crystal, space group, system, functional, calculated band gap [eV], observed
AgHg2AsBr2, No. 4, -, DFT (r2SCAN), 0.90, -
AlBAs2, No. 160, -, HSE06@PBE, 1.10, -
Ti3Co2Si3, No. 63, -, DFT-PBE, 0.00, -
lanthanum platinum borocarbide, No. 139, -, DFT-PBEsol, 0.00, "band gap = 0 eV (LuNi2B2C type, a metal, no gap)"
RbBeP, P63/mmc, -, G0W0 with spin-orbit coupling, 2.15, -
ScAlAs2, No. 115, -, DFT (r2SCAN), 1.26, -
In(SH)S, No. 156, -, DFT (r2SCAN), 2.41, -
CdIBr, No. 31, -, HSE06+D3, 2.74, -
Ga2PAs, No. 156, "(11-20) face, 3.9 Å thick", PBE+D3(BJ), 1.90, "bulk GaP0.5As0.5 (alloy, F-43m): band gap = 2.05 eV"
SnSi2O6, C222, +2.4% uniaxial strain along [010], HSE06@PBE, 5.10, -
Sc2InN3, I4/mmm, -1.2% uniaxial strain along [001], DFT-PBEsol, 0.46, -
Li2SiF6, P312, -, DD-r2SCANH, 15.60, -